DFT results

When F7PbTa (space group P21/m) is calculated with r2SCAN shifted to the HSE06 gap+SOC, the energy at which direct absorption first reaches 1 per micrometre is 6.75 eV, the calculated absorption edge offset above Eg is 0.33 eV, the energy at which direct absorption first reaches 10 per micrometre is 6.75 eV, the direct absorption coefficient at 589 nm is 0.00 per μm and the ideal PCE at 0.5 μm absorber thickness (direct transitions only) is 0.0 %. When AtGdO (space group P4/nmm) is calculated with r2SCAN+rVV10 shifted to the HSE06 gap, the energy at which direct absorption first reaches 1 per micrometre is 3.89 eV, the calculated absorption edge offset above Eg is 0.23 eV, the energy at which direct absorption first reaches 10 per micrometre is 4.31 eV, the direct absorption coefficient at 589 nm is 0.00 per μm and the ideal PCE at 0.5 μm absorber thickness (direct transitions only) is 0.1 %. We ran r2SCAN+rVV10 shifted to the HSE06 gap on Al2Cl8InLi (space group P-3m1) and found that its energy at which direct absorption first reaches 1 per micrometre is 5.39 eV, its calculated absorption edge offset above Eg is 0.05 eV, its energy at which direct absorption first reaches 10 per micrometre is 5.42 eV, its direct absorption coefficient at 589 nm is 0.00 per μm and its ideal PCE at 0.5 μm absorber thickness (direct transitions only) is 0.0 %. We ran r2SCAN shifted to the HSE06 gap on Cd2F9SnTl3 (space group P-3m1) and found that its energy at which direct absorption first reaches 1 per micrometre is 3.19 eV, its calculated absorption edge offset above Eg is 0.01 eV, its energy at which direct absorption first reaches 10 per micrometre is 3.52 eV, its direct absorption coefficient at 589 nm is 0.00 per μm and its ideal PCE at 0.5 μm absorber thickness (direct transitions only) is 2.8 %. We ran r2SCAN shifted to the HSE06 gap on weberite-type Gd3NbO7 (space group Cmcm) and found that its energy at which direct absorption first reaches 1 per micrometre is 4.54 eV, its calculated absorption edge offset above Eg is 0.43 eV, its energy at which direct absorption first reaches 10 per micrometre is 5.02 eV, its direct absorption coefficient at 589 nm is 0.00 per μm and its ideal PCE at 0.5 μm absorber thickness (direct transitions only) is 0.0 %. We ran r2SCAN+U shifted to the HSE06 gap on CoMo2Sb2O10 (space group C2/c) and found that its energy at which direct absorption first reaches 1 per micrometre is 3.30 eV, its calculated absorption edge offset above Eg is 0.35 eV, its energy at which direct absorption first reaches 10 per micrometre is 3.71 eV, its direct absorption coefficient at 589 nm is 0.00 per μm and its ideal PCE at 0.5 μm absorber thickness (direct transitions only) is 2.3 %. We ran r2SCAN shifted to the HSE06 gap on Na2H4Te2O7 (space group P-1) and found that its energy at which direct absorption first reaches 1 per micrometre is 5.11 eV, its calculated absorption edge offset above Eg is 0.09 eV, its energy at which direct absorption first reaches 10 per micrometre is 5.26 eV, its direct absorption coefficient at 589 nm is 0.00 per μm and its ideal PCE at 0.5 μm absorber thickness (direct transitions only) is 0.0 %. We ran r2SCAN+rVV10 shifted to the HSE06 gap on C7H7KO6S (space group P-1) and found that its energy at which direct absorption first reaches 1 per micrometre is 4.36 eV, its calculated absorption edge offset above Eg is 0.00 eV, its energy at which direct absorption first reaches 10 per micrometre is 4.40 eV, its direct absorption coefficient at 589 nm is 0.00 per μm and its ideal PCE at 0.5 μm absorber thickness (direct transitions only) is 0.0 %. We ran r2SCAN+rVV10 shifted to the HSE06 gap on C18H24I2 (space group P-1) and found that its energy at which direct absorption first reaches 1 per micrometre is 4.46 eV, its calculated absorption edge offset above Eg is 0.16 eV, its energy at which direct absorption first reaches 10 per micrometre is 4.81 eV, its direct absorption coefficient at 589 nm is 0.00 per μm and its ideal PCE at 0.5 μm absorber thickness (direct transitions only) is 0.0 %. We ran r2SCAN shifted to the HSE06 gap on MgNbO9Ra3Ta (space group P3m1) and found that its energy at which direct absorption first reaches 1 per micrometre is 4.75 eV, its calculated absorption edge offset above Eg is 0.18 eV, its energy at which direct absorption first reaches 10 per micrometre is 4.99 eV, its direct absorption coefficient at 589 nm is 0.00 per μm and its ideal PCE at 0.5 μm absorber thickness (direct transitions only) is 0.0 %. We ran r2SCAN+U+rVV10 shifted to the HSE06 gap on Hg2CrF8 (space group C2/m) and found that its energy at which direct absorption first reaches 1 per micrometre is 2.79 eV, its calculated absorption edge offset above Eg is 0.11 eV, its energy at which direct absorption first reaches 10 per micrometre is 4.70 eV, its direct absorption coefficient at 589 nm is 0.00 per μm and its ideal PCE at 0.5 μm absorber thickness (direct transitions only) is 6.4 %. We ran r2SCAN+rVV10 shifted to the HSE06 gap on Cl6Cs2KPu (space group P21/c) and found that its energy at which direct absorption first reaches 1 per micrometre is 6.05 eV, its calculated absorption edge offset above Eg is 2.28 eV, its energy at which direct absorption first reaches 10 per micrometre is 6.33 eV, its direct absorption coefficient at 589 nm is 0.00 per μm and its ideal PCE at 0.5 μm absorber thickness (direct transitions only) is 0.0 %.